compound  space group  system  functional  remark  result  observed
Ba2Mg2OP2  I4/mmm  -  AM05  doubtful  hole effective mass mh* harmonically averaged over directions 0.545 m0  -
InTe (indium monotelluride)  C2/m  -  r2SCAN  -  hole effective mass mh* harmonically averaged over directions 0.344 m0  InTe (tetragonal, I4/mcm): hole mass = 0.26 m_e
Al2BiO8Sb  Cmmm  -  mBJ  -  hole effective mass mh* harmonically averaged over directions 1.786 m0  -
Mg2O6TiZr  R3  SL with (m, n) = (2, 2)  r2SCAN  doubtful  hole effective mass mh* harmonically averaged over directions 2.159 m0  -
CdPb4Te5  I4/m  -  HSE06  -  hole effective mass mh* harmonically averaged over directions 0.206 m0  -
AlInS2Se  Cmc2_1  +3% (010) biaxial strain  rev-vdW-DF2  -  hole effective mass mh* harmonically averaged over directions 0.788 m0; strain energy 14.27 meV per atom; mean in-plane stress (negative in compression) 3.183 GPa  -
β-cristobalite silica  I-42d  -2.4% (100) biaxial strain  optB88-vdW  -  hole effective mass mh* harmonically averaged over directions 3.571 m0  -
kesterite Cu2CdGeS4  I-4  -  SOGGA  -  hole effective mass mh* harmonically averaged over directions 0.231 m0  -
GeSi5Sn2  Pmm2  -  r2SCAN  doubtful: the gap is so narrow that the bands may be inverted  hole effective mass mh* harmonically averaged over directions 0.154 m0  -
Zr2SnPtS8  P3m1  -  rVV10  doubtful: two programs disagree under rVV10  hole effective mass mh* harmonically averaged over directions 1.733 m0  -
GaInSSe2  R3m  -  rVV10  doubtful: the gap is so narrow that the bands may be inverted  hole effective mass mh* harmonically averaged over directions 0.512 m0  -
C12H16NiO2S8  P-1  -  LDA  doubtful  hole effective mass mh* harmonically averaged over directions 1.495 m0  -